DFT results

Within r2SCAN, CdRh₂O₄ (space group Fd-3m) is found to have a volume of the unit cell (56 atoms) of 680.4 Å³. Within r2SCAN, HfWMn₄ (space group P-3m1) is found to have a cell volume V of 154.7 Å³, a number of atoms in the cell of 12 and a volume per atom of 12.89 Å³. Bi₃GaSe₆ (space group C2) was studied in r2SCAN+rVV10, where its unit-cell volume equals 1145 Å³ and its number of formula units Z equals 4. AuZnGaSe₃ (space group Cm) was studied in PET-MAD-S 1.6 (machine-learned potential), where its volume of the unit cell (12 atoms) equals 288.4 Å³. KLaTi₂O₆ (space group Amm2) was studied in SevenNet-0+D3(BJ) (machine-learned potential), where its unit cell volume equals 239.8 Å³ and its number of atoms in the cell equals 20. Within r2SCAN, Ta₂NbCN₂ (space group Pm) is found to have a cell volume V of 70.03 Å³ and a number of formula units Z of 1. Zr3SiAs (space group Cmcm) was studied in HSE06, where its unit cell volume equals 413.9 Å³ and its number of atoms in the cell equals 20. Within WC, ScAlN₂ (space group P-4m2) is found to have a conventional cell volume of 49.47 Å³ and a number of atoms in the cell of 4. SiGeC₂O₈ (space group P1) was studied in PBEsol, where its volume of the unit cell (12 atoms) equals 147.3 Å³. zinc telluride (space group R3m) was studied in optB86b-vdW, where its volume of the conventional unit cell (hexagonal axes, 6 atoms) equals 172.4 Å³. Within PBEsol, Ta₄Nb₅ (space group P-3m1) is found to have a unit cell volume (9 atoms) of 158.2 Å³. Ag5Ga4 (space group I4/mmm) was studied in PET-OMAD-S (machine-learned potential), where its volume of the conventional unit cell (18 atoms) equals 297.1 Å³.